DFT results

When Mg$_{2}$MnIBr$_{5}$ (Cm, no. 8) is calculated with SCAN+rVV10, the cell volume is 504.8 Å³, the number of formula units Z is 2 and the volume per atom is 28.05 Å³.

When 8H-SiC is calculated with PBE, the cell volume (16 atoms) is 168.8 Å³.

We ran HSE06 on Cu$_{2}$ZnSnTe$_{3}$Se (Cm, no. 8) and found that its cell volume is 440.6 Å³ and its number of atoms in the cell is 16.

When Hf$_{2}$Ti$_{2}$AlN$_{3}$ (P6$_{3}$/mmc, no. 194) is calculated with PBE, the cell volume (Z = 2) is 202.2 Å³ and the volume per atom is 12.64 Å³.

We ran LDA on BaCd$_{2}$S$_{3}$ (Immm, no. 71) and found that its cell volume is 274.2 Å³ and its number of atoms in the cell is 12.

We ran PET-OMat-S (machine-learned potential) on CoF2 (P42/mnm) and found that its cell volume (6 atoms) is 72.67 Å³ and its volume per atom is 12.11 Å³.

When wurtzite ZnTe is calculated with Stillinger-Weber (force field), the cell volume (Z = 2) is 113.5 Å³ and the volume per atom is 28.39 Å³.

We ran r²SCAN on Zr$_{5}$Ni$_{2}$Ir (I4/mcm, no. 140) and found that its cell volume is 597.1 Å³, its number of formula units Z is 4 and its volume per atom is 18.66 Å³.

We ran PBE+U on KMnPtF5 (Imma) and found that its cell volume (32 atoms) is 529.6 Å³ and its volume per atom is 16.55 Å³.

We ran r²SCAN on MgHfB$_{4}$ (P6/mmm, no. 191) and found that its cell volume is 58.92 Å³ and its number of formula units Z is 1.

We ran PBEsol on NdRh6TlB2 (Fm-3m) and found that its cell volume is 576.4 Å³ and its number of formula units Z is 4.

When SnAs (I4mm) is calculated with PBEsol, the cell volume (Z = 2) is 96.43 Å³.